DFT results

tetragonal La8Si5Sb (#82) by DFT (r2SCAN) => mean atomic volume 29.8 Å^3/atom
tetragonal SnAlAgTe4 (#82) by r2SCAN+rVV10 (remark: without LO-TO splitting) => maximum zone-center phonon frequency (no LO-TO splitting) 315 cm⁻¹
monoclinic ZrAsO4 (#8), at 300 K by DFT (r2SCAN) => lattice contribution to the thermal conductivity along a within one grain of size 100 nm 3.3 W/(m·K), b-axis lattice thermal conductivity of a single 100 nm grain 4.5 W/(m·K), intragrain lattice thermal conductivity along c for a grain size of 100 nm 2.2 W/(m·K)
orthorhombic MgPbBaF6 (#63) by hybrid DFT (HSE06) => theoretical bandgap 6.58 eV
hexagonal HgO by r2SCAN + spin-orbit coupling => undoped Seebeck coefficient at 900 K -420 uV/K
tetragonal ordered Sr0.2Ca0.8Sn3 (#123) by DFT (r2SCAN) => Re(ε) at 633 nm -32, imaginary part of the dielectric constant at a wavelength of 633 nm 21
trigonal Cu2BaGeSe4 (#152), lanthanum substituting for barium by DD-RSH-CAM => (0/+) donor level above the valence band 2.12 eV, (0/+) donor level below the conduction band 0.01 eV
tetragonal GaMnCu2S4 (#121) by DFT (r2SCAN) => spectral reflectance R(λ) at 450 nm 23 %, spectral reflectance R(λ) at 550 nm 17 %, spectral reflectance R(λ) at 633 nm 13 %, spectral reflectance R(λ) at 650 nm 13 %